* MAX-phase Ti₂AlN(0001)/trigonal CaMg₂N₂(0001): r²SCAN+rVV10 (remark: this method failed a lab check: work of separation) ideal work of separation 2.32 J m-2